Simulation summary

Compound  Space group  System  Functional  Remark  Result
C$_{2}$H$_{5}$KN$_{3}$O$_{3}$PS$_{2}$  P$\bar{1}$  (001)-oriented surface, H-terminated, with HS beneath  r2SCAN+rVV10  -  filled surface states above valence top 0.17 eV; tensile surface stress averaged over directions 0.2 N/m
AgMo  P2$_{1}$/m  -  DFT-r2SCAN  -  energy of formation 0.4 eV/atom
GaAgLa$_{2}$S$_{5}$  Cmc2$_{1}$  -  r2SCAN + spin-orbit coupling  The undoped crystal's own electrons and holes change the coefficient by 10 μV/K or more up to 10¹⁸ per cm³ at 900 K, and the second set's often at heavier doping and lower temperature too. Those values hang on the gap, and on giving electrons and holes the same relaxation time. r2SCAN usually makes a gap too narrow. HSE06 gives these bands a gap of 2.11 eV  undoped Seebeck coefficient (900 K) -688 μV/K
ordered Sn$_{0.5}$Ge$_{0.2}$Si$_{0.3}$  Imm2  -  DFT-PBEsol  -  density of states within about 0.2 eV of the Fermi level 0.122 states/eV per atom